Simulation summary

We ran HSE06, on the structure from r²SCAN+rVV10, of the electrons alone, at long wavelengths on CdAlSbS (R3m) and found that its birefringence in HSE06 is 0.057 and its refractive index in HSE06 is 2.703.